First-principles data

triclinic AgCuF₃ [P1̄, triclinic] was studied in DFT (r2SCAN), where its mean Ag Bader volume equals 18.0 Å^3, its mean Cu Bader volume equals 8.7 Å^3 and its mean F Bader volume equals 11.8 Å^3.

Within DFT (r2SCAN), La3IrPt [C2/m] is found to have a mean La Bader volume of 28.1 Å^3, a mean Ir Bader volume of 35.0 Å^3 and a mean Pt Bader volume of 36.0 Å^3.

hexagonal DyZnGa [P6₃/mmc, hexagonal] was studied in DFT (r2SCAN), where its mean Dy Bader volume equals 17.6 Å^3, its mean Zn Bader volume equals 18.9 Å^3 and its mean Ga Bader volume equals 23.1 Å^3.

orthorhombic Zr₆Co₂In [Immm, orthorhombic] was studied in DFT (r2SCAN), where its mean Zr Bader volume equals 18.7 Å^3, its mean Co Bader volume equals 20.6 Å^3 and its mean In Bader volume equals 29.6 Å^3.

monoclinic Ag₃SbCl₂F₆ [C2/m, monoclinic] was studied in DFT (r2SCAN), where its mean Ag Bader volume equals 22.0 Å^3, its mean Sb Bader volume equals 8.2 Å^3, its mean Cl Bader volume equals 28.4 Å^3 and its mean F Bader volume equals 14.8 Å^3.

rhombohedral Mn₃Cr₃Te₈ [R3̄m, rhombohedral] was studied in r²SCAN+rVV10, where its mean Mn Bader volume equals 15.8 Å^3, its mean Cr Bader volume equals 12.5 Å^3 and its mean Te Bader volume equals 37.0 Å^3.

Within DFT (r2SCAN), orthorhombic La₆PtIn₃ [Pnnm, orthorhombic] is found to have a mean La Bader volume of 27.1 Å^3, a mean Pt Bader volume of 32.9 Å^3 and a mean In Bader volume of 41.1 Å^3.

Within DFT (r2SCAN), cubic TiMnCoSi [F4̄3m, cubic] is found to have a mean Ti Bader volume of 8.6 Å^3, a mean Mn Bader volume of 11.7 Å^3, a mean Co Bader volume of 12.5 Å^3 and a mean Si Bader volume of 13.0 Å^3.

Within DFT (r2SCAN), tetragonal ScPd₅Si [P4/mmm, tetragonal] is found to have a mean Sc Bader volume of 9.9 Å^3, a mean Pd Bader volume of 17.7 Å^3 and a mean Si Bader volume of 10.0 Å^3.

Within r²SCAN+U, monoclinic Bi₂NiTcO₆ [P2₁/c, monoclinic] is found to have a mean Bi Bader volume of 16.4 Å^3, a mean Ni Bader volume of 8.9 Å^3, a mean Tc Bader volume of 10.4 Å^3 and a mean O Bader volume of 11.8 Å^3.

monoclinic Cu₅Ga₂S₇ [C2, monoclinic] was studied in DFT (r2SCAN), where its mean Cu Bader volume equals 13.0 Å^3, its mean Ga Bader volume equals 12.5 Å^3 and its mean S Bader volume equals 23.2 Å^3.

mu-Mo₆Fe₇ was studied in DFT (r2SCAN), where its mean Mo Bader volume equals 15.2 Å^3 and its mean Fe Bader volume equals 11.6 Å^3.

tetragonal Sr₂PdCuN [P4/mmm, tetragonal] was studied in DFT (r2SCAN), where its mean Sr Bader volume equals 18.6 Å^3, its mean Pd Bader volume equals 33.6 Å^3, its mean Cu Bader volume equals 17.9 Å^3 and its mean N Bader volume equals 15.0 Å^3.

Within r²SCAN+U, monoclinic FeAs₂O₆ [C2/m, monoclinic] is found to have a mean Fe Bader volume of 9.9 Å^3, a mean As Bader volume of 5.8 Å^3 and a mean O Bader volume of 11.7 Å^3.

Within r²SCAN+U, triclinic Lu₂Co(SO₄)₂(TeO₃)₂ [P1̄, triclinic] is found to have a mean Lu Bader volume of 11.8 Å^3, a mean Co Bader volume of 8.9 Å^3, a mean Te Bader volume of 20.6 Å^3, a mean S Bader volume of 3.5 Å^3 and a mean O Bader volume of 15.4 Å^3.

PdPtSe2 [P-4m2] was studied in DFT (r2SCAN), where its mean Pd Bader volume equals 20.9 Å^3, its mean Pt Bader volume equals 23.1 Å^3 and its mean Se Bader volume equals 21.5 Å^3.

Within DFT (r2SCAN), tetragonal Ag₁₂ZnSn₃ [P4/mmm, tetragonal] is found to have a mean Ag Bader volume of 18.0 Å^3, a mean Zn Bader volume of 14.0 Å^3 and a mean Sn Bader volume of 20.6 Å^3.

orthorhombic CaPdAl₄ [Cmcm, orthorhombic] was studied in DFT (r2SCAN), where its mean Ca Bader volume equals 13.6 Å^3, its mean Pd Bader volume equals 33.0 Å^3 and its mean Al Bader volume equals 16.4 Å^3.

Within DFT (r2SCAN), orthorhombic Sr₂PtAgIn₄ [Amm2, orthorhombic] is found to have a mean Sr Bader volume of 20.0 Å^3, a mean Pt Bader volume of 28.5 Å^3, a mean Ag Bader volume of 25.1 Å^3 and a mean In Bader volume of 27.3 Å^3.

Within r²SCAN+rVV10, C2H10CeCl3O3 [P-1] is found to have a mean Ce Bader volume of 18.4 Å^3, a mean H Bader volume of 4.6 Å^3, a mean C Bader volume of 9.1 Å^3, a mean O Bader volume of 15.8 Å^3 and a mean Cl Bader volume of 30.1 Å^3.

orthorhombic W₃CrB₂ [Fmm2, orthorhombic] was studied in DFT (r2SCAN), where its mean W Bader volume equals 14.1 Å^3, its mean Cr Bader volume equals 9.6 Å^3 and its mean B Bader volume equals 9.2 Å^3.

trigonal K₃Mg₂HgF₉ [P3̄m1, trigonal] was studied in DFT (r2SCAN), where its mean K Bader volume equals 18.7 Å^3, its mean Mg Bader volume equals 4.4 Å^3, its mean Hg Bader volume equals 16.9 Å^3 and its mean F Bader volume equals 14.7 Å^3.

monoclinic Pr₂AlGe₆ [C2/m, monoclinic] was studied in DFT (r2SCAN), where its mean Pr Bader volume equals 21.3 Å^3, its mean Al Bader volume equals 9.1 Å^3 and its mean Ge Bader volume equals 23.7 Å^3.

Within r²SCAN+rVV10, triclinic C₁₅H₁₃FO₂ [P1̄, triclinic] is found to have a mean C Bader volume of 9.9 Å^3, a mean H Bader volume of 6.1 Å^3, a mean O Bader volume of 16.4 Å^3 and a mean F Bader volume of 14.7 Å^3.

Within r²SCAN+rVV10, orthorhombic Rb₄IBr₂Cl [Imma, orthorhombic] is found to have a mean Rb Bader volume of 29.9 Å^3, a mean I Bader volume of 59.8 Å^3, a mean Br Bader volume of 49.4 Å^3 and a mean Cl Bader volume of 43.6 Å^3.

Y3Ag2Si4 [C2/m] was studied in DFT (r2SCAN), where its mean Y Bader volume equals 15.9 Å^3, its mean Ag Bader volume equals 22.7 Å^3 and its mean Si Bader volume equals 22.1 Å^3.

hexagonal BaTiSi₃O₉ [P6̄c2, hexagonal] was studied in DFT (r2SCAN), where its mean Ba Bader volume equals 26.1 Å^3, its mean Ti Bader volume equals 6.7 Å^3, its mean Si Bader volume equals 2.8 Å^3 and its mean O Bader volume equals 15.9 Å^3.

Within DFT (r2SCAN), CeOs4B4 [P42/n] is found to have a mean Ce Bader volume of 18.6 Å^3, a mean Os Bader volume of 16.1 Å^3 and a mean B Bader volume of 7.7 Å^3.

rhombohedral CaLa₂Ni₂Pt₇ [R3̄m, rhombohedral] was studied in DFT (r2SCAN), where its mean Ca Bader volume equals 13.4 Å^3, its mean La Bader volume equals 19.6 Å^3, its mean Ni Bader volume equals 12.5 Å^3 and its mean Pt Bader volume equals 20.2 Å^3.

orthorhombic Bi₂CuAlS₅ [Cmc2₁, orthorhombic] was studied in DFT (r2SCAN), where its mean Bi Bader volume equals 23.6 Å^3, its mean Cu Bader volume equals 15.1 Å^3, its mean Al Bader volume equals 5.1 Å^3 and its mean S Bader volume equals 26.2 Å^3.

Ni4Rh2Zn [C2/m] was studied in DFT (r2SCAN), where its mean Ni Bader volume equals 10.8 Å^3, its mean Rh Bader volume equals 14.9 Å^3 and its mean Zn Bader volume equals 10.5 Å^3.

Cs2Np2(PO4)F7 [P21/c] was studied in r²SCAN+U, where its mean Cs Bader volume equals 34.7 Å^3, its mean Np Bader volume equals 15.2 Å^3, its mean P Bader volume equals 2.8 Å^3, its mean O Bader volume equals 15.8 Å^3 and its mean F Bader volume equals 13.8 Å^3.